Computed values

| compound | symmetry | case | theory | remark | result |
|---|---|---|---|---|---|
| AlScCaSiO6 | C2, monoclinic | at 600 K | r2SCAN | - | lattice thermal conductivity 3.4 W/m·K; phonon thermal conductivity of the isotopically pure crystal 3.4 W/m·K; phonon thermal conductivity κ_ph in grains of size 100 nm 3.0 W/m·K; lattice thermal diffusivity 1.1 mm²/s; constant-volume volumetric heat capacity ρc_v 3.15 MJ/(m³ K); heat-capacity-weighted phonon–phonon linewidth in per cent of frequency 3.2 |
| Sc3SiN | P4/mbm, tetragonal | - | r2SCAN | - | optical absorption per unit volume of a small spherical particle in water between 400 and 700 nm 14 μm²/μm³; optical absorption per unit volume of a small spherical particle in water between 700 and 1350 nm 8.0 μm²/μm³ |
| Mg5PdAu6 | Immm | - | r2SCAN | - | optical reflectivity R at 450 nm 73 %; optical reflectivity R at 550 nm 76 %; optical reflectivity R at 633 nm 75 %; optical reflectivity R at 650 nm 76 % |
| BaCo2Ga2 | Fddd | - | r2SCAN | - | Co NQCC (absolute value) 33.7 MHz; highest NQR transition frequency for Co 6.73 MHz; gallium electric field gradient (V_zz) 10.9 ×10²¹ V/m²; quadrupole asymmetry parameter for gallium 0.53; Ga NQCC (absolute value) 45.1 MHz; highest NQR transition frequency for Ga 23.6 MHz |
| V2TaO6 | P1, triclinic | - | r2SCAN+U | - | mean Bader effective charge Q_B of Ta 2.98 e; mean Bader effective charge Q_B of V 2.10 e; mean Bader effective charge Q_B of O -1.19 e |
| PtRh2S4 | Fd-3m | - | r2SCAN | - | average volume per atom 17.1 A^3/atom |
| Hf2Pd5Pt5 | C2/m | - | r2SCAN | - | L* 80; CIELAB red-green coordinate a* 1; CIELAB b* 0.00; C* value in CIELAB color space 1 |
| Ti3O | P-31c, trigonal | isolated Co solute atom | r2SCAN | it replaces Ti | E_sol at the solubility limit 2.13 eV; solute-induced volume change -1.5 Å³ per solute atom; solute magnetic moment 1.6 μB |
| InWBa3P4 | C2/c, monoclinic | - | PET-MAD, harmonic, on a structure that the potential relaxed and DFT didn't | - | lowest Γ-point optical phonon frequency from a machine-learned potential (negative if imaginary) 22 cm⁻¹; highest Γ-point phonon frequency without LO-TO splitting (machine-learning potential) 441 cm⁻¹; MLIP-predicted frequency of the softest cell-doubling mode (negative for an unstable mode) 12 cm⁻¹; MLIP minimum phonon frequency ω_min (negative if imaginary, otherwise 0) 0 cm⁻¹; maximum phonon frequency (machine-learning potential) 443 cm⁻¹; average phonon frequency from a machine-learning interatomic potential 159 cm⁻¹ |
| BiZnK | P63/mmc, hexagonal | - | r2SCAN+rVV10 | - | L* 70; CIELAB red-green coordinate a* -1; CIELAB b* -3; C* value in CIELAB color space 3 |
| MnPdAu2 | P4/mmm | - | r2SCAN+SOC | - | MAE per unit volume -6.35 MJ/m³; magnetocrystalline energy -2.6 meV per magnetic atom; total spin magnetisation (μ₀M_spin) 0.81 T |
| TlRuF6 | R-3m, rhombohedral | - | PBEsol | - | ΔE_f -1.83 eV atom⁻¹ |
| rhombohedral S | R-3 | - | r2SCAN | doubtful | m_e* 1.32 m_0 |
| PdRb2PoO6 | P-3m1, trigonal | - | r2SCAN shifted to the HSE06 gap | - | direct absorption onset at α = 1 μm⁻¹ 3.53 eV; calculated offset of the absorption onset above the band gap 0.35 eV; direct absorption onset at α = 10 μm⁻¹ 3.94 eV; direct absorption coefficient at 589 nm 0.00 per μm; ideal solar cell efficiency for a 0.5 μm thick absorber with direct absorption only 1.2 % |
| calcite-type VBO3 | - | start: r²SCAN | G₀W₀@r2SCAN | - | CBM exchange splitting ΔE_ex (G₀W₀/r²SCAN) 1.33 eV; quasiparticle spin splitting of the VB edge in r²SCAN-based G_0W_0 2.98 eV |
| NbFeBa4O8 | P21/c, monoclinic | - | r2SCAN+U | - | Ba 5p orbital occupancy per atom 5.9; barium 5p band centre (filled states only, valence band top at zero) -11.08 eV; Fe 3d orbital occupancy per atom 5.8; iron 3d band centre (filled states only, valence band top at zero) -4.73 eV; Nb 4d orbital occupancy per atom 2.6; niobium 4d band centre (filled states only, valence band top at zero) -3.72 eV |
| Bi12TiO20 | I23 | Al on Ti's site, in the growth that favours it most | r2SCAN with HSE06 band edges | - | defect formation energy ΔH_D,q (q = +1, E_F = E_V) 1.20 eV; defect formation energy ΔH_D,q (q = -1, E_F = E_V) 1.86 eV |
| Pb4O9P2 | P21/c, monoclinic | - | r2SCAN | - | bulk modulus K 33 GPa |
| Al6IrCo | P-6m2, hexagonal | - | r2SCAN | - | net magnetization 0.00 μB per atom |
| Sb4O2S3 | P-1, triclinic | - | r2SCAN+rVV10 | - | ratio of bulk modulus to shear modulus 1.90; longitudinal sound velocity v_L 2.58 km/s; v_t 1.44 km/s; Debye-averaged speed of sound 1.60 km/s; Debye temperature 165 K; amorphous limit of the lattice thermal conductivity 0.37 W/m·K |
| Pb2As3O6Br | P21/m, monoclinic | - | r2SCAN | - | phonon free energy at 50 K 51 meV per atom; phonon free energy at 100 K 47 meV per atom; phonon free energy at 200 K 28 meV per atom; phonon free energy at 298 K 2 meV per atom; phonon free energy at 600 K -119 meV per atom; phonon free energy at 1000 K -335 meV per atom |
| AlAg2BSe4 | I-4, tetragonal | Mg on the Al site | r2SCAN with HSE06 band edges | - | unpaired electron count at charge 0 1; unpaired electron count at charge -1 0.00 |
| spinel Sc2ZnSe4 | - | - | r2SCAN | - | highest LO frequency of the IR-active modes 308 cm⁻¹ |
| Ti4CuSe8 | F-43m, cubic | - | r2SCAN | - | ΔE_f -1.19 eV atom⁻¹ |
| InGaZnO4 | P2/m | F on O's site next to N on O's site, an ordered alloy | HSE06 | - | (+/3+) charge transition level above the VBM 0.49 eV; (+/3+) charge transition level below the CBM 2.49 eV; (0/+) charge transition level above the VBM 1.54 eV; (0/+) charge transition level below the CBM 1.44 eV |
| AgCuK4Sb2 | C2/m, monoclinic | - | r2SCAN+rVV10 | - | K 3p orbital occupancy per atom 6.0; potassium 3p band centre (filled states only, valence band top at zero) -14.68 eV; Cu 3d orbital occupancy per atom 9.8; copper 3d band centre (filled states only, valence band top at zero) -1.76 eV; Ag 4d orbital occupancy per atom 9.9; silver 4d band centre (filled states only, valence band top at zero) -4.10 eV |
| F-43m NiMnSb(110) on F-43m GaSb(110) | - | - | r2SCAN+rVV10 with HSE06 band edges | this method failed a lab check: a barrier's change between two metals on one substrate | E_c − E_F at the interface 0.42 eV; E_F − E_v at the interface 0.20 eV |
| SnV2 | I4/mmm, tetragonal | - | r2SCAN | - | ratio of bulk modulus to shear modulus 1.33; longitudinal sound velocity v_L 5.57 km/s; v_t 3.41 km/s; Debye-averaged speed of sound 3.76 km/s; Debye temperature 441 K; amorphous limit of the lattice thermal conductivity 1.1 W/m·K |
| cubic ZnGa2O4 (100)/orthorhombic SiSe2 (110), fit 2 | - | - | r2SCAN+rVV10 | - | closest atomic contact across the interface 2.77 angstrom |
| amorphous SiO2/largely crystalline HfO2 with an oxide layer of Pm, at 3.6×10¹⁴ cations/cm² | - | - | r2SCAN | a learned potential made the glass; this method failed its lab check | V_t shift -0.421 V; added thickness 1.314 angstrom; E_form per cation w.r.t. crystalline oxide -0.361 eV |
| SrTa2O6 | C2/m | +2.4% shear strain between [100] and [010] | r2SCAN+D3(BJ)+SOC | - | strain-induced change in total energy 1.273 meV per atom; shear stress component 1.169 GPa |
| rhombohedral Sn2K2O3 | - | - | r2SCAN | - | ratio of bulk modulus to shear modulus 1.35; longitudinal sound velocity v_L 4.02 km/s; v_t 2.45 km/s; Debye-averaged speed of sound 2.71 km/s; Debye temperature 291 K; amorphous limit of the lattice thermal conductivity 0.65 W/m·K |